At the PBEsol level, trigonal Al₂In₂PN₃ (P3m1, No. 156) shows a calculated electronic band gap of 0.00 eV.
According to HSE06, orthorhombic Sr₃Sn₂O₇ (strontium tin oxide) (Cmcm, No. 63) has a calculated electronic band gap of 4.09 eV.
At the DD-r²SCANH level, CdZnTe2 (R3m) (+2.25% shear strain between [1-100] and [0001]) shows a calculated electronic band gap of 1.75 eV.
At the HSEsol level, hexagonal TiNbGaC (titanium niobium gallium carbide) (P6̄m2, No. 187) shows a calculated electronic band gap of 0.00 eV.